Simulation summary

crystal & symmetry & system & functional & remark & result \\
\hline
GeRu₄Sc₂Ta & P4/mmm & element: Ge & a learned potential, harmonic, on a structure that the potential relaxed and DFT didn't & - & ω_upper/ω_lower of the lowest phonon gap (MLIP, 1 if none) 1.17; vibrational zero-point energy calculated with a machine learning force field 35.8 meV atom⁻¹; vibrational contribution to the entropy at T = 298 K (ML potential) 234.4 J/(mol K); Ge phonon band center (MLIP) 160 cm-1; single-axis rms vibrational amplitude of germanium at 298 K with a machine learning interatomic potential 0.070 Å \\
Dy₃Tl₅ & Cmcm & - & r²SCAN & 4f levels left out & distance to the convex hull 0.0 meV atom⁻¹; density of states at the Fermi level 0.48 per eV per atom; γ_band 8.96 mJ/(mol K²); mass per unit volume 11.88 g/cm^3; formation energy E_f calculated with spin–orbit coupling (SOC) -0.452 eV atom⁻¹ \\